First-principles data

PbCoTi2 (space group F-43m, No. 216) by WC -> DOS within ~0.2 eV of EF 0.415 states/eV per atom, mean Fermi speed 1.761 10⁵ m/s, spin polarisation near the Fermi level 60.37 %, maximum local spin moment 1.099 Bohr magnetons
GaLa3O (space group C2/m, No. 12), (010) facet, t_film = 8.7 Å by r2SCAN -> DOS within ~0.2 eV of EF 0.882 states/eV per atom
Co4Rh (space group I4/m, No. 87) by r2SCAN -> DOS within ~0.2 eV of EF 0.829 states/eV per atom, spin polarisation near the Fermi level -67.04 %, maximum local spin moment 1.941 Bohr magnetons
ordered Zr0.5Ti1.5Ge (space group I4mm, No. 107) by HSEsol -> DOS within ~0.2 eV of EF 0.750 states/eV per atom
PtTa (space group P4/nmm, No. 129), (100) biaxial strain, ε∥ = +3%, ε⊥ = 0 by r2SCAN+D3(BJ) -> DOS within ~0.2 eV of EF 0.436 states/eV per atom, mean Fermi speed 5.987 10⁵ m/s, energy difference ΔE with respect to the unstrained lattice 46.62 meV atom⁻¹, average in-plane stress (tensile positive) 14.00 GPa
Cu3BaSi (space group P4/nmm, No. 129) by PBEsol+SOC -> DOS within ~0.2 eV of EF 0.525 states/eV per atom
Ga2Nb5TiC2 (space group Amm2, No. 38), at the lattice parameters of Zr5TiGa2C2 by HSE06 -> DOS within ~0.2 eV of EF 0.338 states/eV per atom
Rh3Ir (space group Cmmm, No. 65) by PBEsol+SOC -> DOS within ~0.2 eV of EF 1.245 states/eV per atom, mean Fermi speed 4.923 10⁵ m/s